We ran r2SCAN+rVV10 on Fddd RuAl₂(101) with a P4/nmm ZrSiSe(001) overlayer and found that its minimum atom–atom distance between film and substrate is 2.55 Å and its interface dipole is 0.393 eV.
We ran r2SCAN+U+rVV10 on Cl₄K₂V (space group I4/mmm) and found that its volume per atom is 26.5 Å³ per atom.
We ran hybrid DFT (HSE06) on O₁₂SnV₄ (space group C2) and found that its calculated energy gap is 4.24 eV.
When AuScSnS3 (space group Cmcm) is calculated with r2SCAN shifted to the HSE06 gap, the n(0) is 3.29, the ε_inf is 10.8, the refractive index n (λ = 589 nm) is 4.57, the optical anisotropy Δn in the long-wavelength limit is 0.253, the refractive-index anisotropy at 589 nm is 1.501 and the photon energy hν at the 1 per micron onset of direct absorption is 1.75 eV.
We ran DFT (r2SCAN) on Ag₃MnO₈Pd₃ (space group C2/m) and found that its electric field gradient V_zz at Mn is -2.55 ×10²¹ V/m², its asymmetry parameter η of the Mn EFG tensor is 0.89, its magnitude of e²qQ/h at the Mn site is 20.3 MHz and its highest-frequency Mn NQR line is 5.48 MHz.
We ran DFT (r2SCAN) on Pt₂RuSi₃Ti₃ (space group P3m1) and found that its calculated energy gap is 0.00 eV.
When Ca₅Mg₄Zn (space group P4/mmm) is calculated with DFT (r2SCAN), the real permittivity ε′ at 633 nm is -6.6 and the imaginary part of the relative permittivity at 633 nm is 10.
We ran DFT (r2SCAN) on LaPdPt₂Sn₃Y₂ (space group Amm2) and found that its absorption cross section per particle volume (C_abs/V) for a small sphere immersed in water, 400 to 700 nm is 14 μm²/μm³ and its absorption cross section per particle volume (C_abs/V) for a small sphere immersed in water, 700 to 1350 nm is 4.0 μm²/μm³.
We ran DFT (r2SCAN) on In₃Y₂Zn (space group Fmmm) and found that its reflectivity (450 nm) is 53 %, its reflectivity (550 nm) is 55 %, its reflectivity (633 nm) is 53 % and its reflectivity (650 nm) is 53 %.
When Br₂CdI₄InRb (space group C2) is calculated with MACE-MPA-0+D3(BJ) (machine-learned potential), the Voigt–Reuss–Hill shear modulus is 4.09 GPa, the Young's modulus (Voigt–Reuss–Hill average) is 11.20 GPa, the ω_max(Γ) of the simulation cell is 169.3 1/cm, the formation energy referenced to the P312 phases of RbCdInBr₆ and RbCdInI₆ is -2.993 meV/atom, the isotropic Poisson ratio (VRH) is 0.369 and the polycrystalline longitudinal sound velocity is 2.100 km s⁻¹.
We ran DFT (r2SCAN) on Hf5PdSb3 (space group P63/mcm) and found that its mean imaginary dielectric constant ε₂ due to interband transitions at wavelengths of 800 to 2500 nm is 42.
We ran DFT (LDA) on a neutral As antisite on the In site (As_In) (site 1 of 4) in AsGaIn₄Sb₄ (space group R3m) (30 atoms per supercell) and found that its density of states within about 0.4 eV of the Fermi energy is 0.132 states/eV per atom.